Simulation summary

Formula & Space group & System & Functional & Result \\
\hline
Ca2MgNSb & P4/mmm & - & GGA-PBEsol & lowest zone-center optical phonon frequency (negative if imaginary) 85.31 cm⁻¹ \\
NaLaTe$_{2}$ & R-3m & - & GGA-PBEsol & lowest zone-center optical phonon frequency (negative if imaginary) 89.50 cm⁻¹; ⟨ε$_{∞}$⟩ 7.420; average lattice thermal conductivity at 300 K 1.836 W/m·K; phonon thermal conductivity perpendicular to the c-axis at 300 K 2.256 W/m·K; lattice thermal conductivity κ$_{L}$ along c at 300 K 0.996 W/m·K; average lattice thermal conductivity of the isotopically pure crystal at 300 K 1.854 W/m·K \\
mercury peroxide & Pa-3 & pressurized to 15 GPa & BEEF-vdW & lowest zone-center optical phonon frequency (negative if imaginary) 18.44 cm⁻¹ \\
RuNiCu & P3m1 & - & MACE-MPA-0 (machine-learned potential) & lowest zone-center optical phonon frequency (negative if imaginary) 110.5 cm⁻¹ \\
CdBiSbF8 & Cm & on the lattice of MgBiSbF8 & HSE06+D3(BJ) & lowest zone-center optical phonon frequency (negative if imaginary) 48.82 cm⁻¹ \\
BaCuZn$_{2}$ & R-3m & - & PET-OMAD-S (machine-learned potential) & lowest zone-center optical phonon frequency (negative if imaginary) 56.28 cm⁻¹ \\
HfPt$_{3}$S$_{3}$Se$_{5}$ & Pm & - & rVV10 & lowest zone-center optical phonon frequency (negative if imaginary) 23.17 cm⁻¹ \\
TiGaB & P-6m2 & biaxially strained by +0.5% in the (0001) plane & HSE & lowest zone-center optical phonon frequency (negative if imaginary) 10.28 cm⁻¹ \\
NbRhCo$_{2}$ & P4/mmm & - & GGA-PBEsol & lowest zone-center optical phonon frequency (negative if imaginary) 158.8 cm⁻¹; ab-plane electron-phonon resistivity at 300 K 11.08 μΩ·cm; phonon resistivity ρ$_{ph}$ parallel to c at T = 300 K 10.21 μΩ·cm; total EPC strength λ 0.216; mean free path l$_{e}$ of conduction electrons at 300 K 10.08 nm \\
chlorine & Cmce & pressurized to 2 GPa & BLYP+D3 & lowest zone-center optical phonon frequency (negative if imaginary) 14.53 cm⁻¹ \\
Mg$_{3}$Zn$_{5}$S$_{5}$Se$_{3}$ & P3m1 & - & r²SCAN & lowest zone-center optical phonon frequency (negative if imaginary) 29.11 cm⁻¹; ⟨ε$_{∞}$⟩ 5.074; isotropically averaged refractive index n(λ → ∞) 2.252; extraordinary minus ordinary refractive index -0.053 \\
MgCu$_{2}$SiSeTe$_{3}$ & Cm & biaxially strained by +2.25% in the (001) plane & PET-MAD-S 1.6 (machine-learned potential) & lowest zone-center optical phonon frequency (negative if imaginary) 55.06 cm⁻¹ \\
manganese aluminum & Pm-3m & under biaxial strain of +2% in the (111) plane, other dimensions fixed & r²SCAN & lowest zone-center optical phonon frequency (negative if imaginary) 280.9 cm⁻¹ \\
Zr$_{5}$Hg & P4/mmm & - & HSE & lowest zone-center optical phonon frequency (negative if imaginary) 65.14 cm⁻¹ \\
In$_{2}$Al$_{2}$As$_{3}$Sb & R3m & under uniaxial strain of +1% in the [1-100] direction & r²SCAN & lowest zone-center optical phonon frequency (negative if imaginary) 31.65 cm⁻¹ \\
Bi$_{4}$O$_{4}$TeS & Cmmm & - & GGA-PBEsol & lowest zone-center optical phonon frequency (negative if imaginary) -35.83 cm⁻¹ \\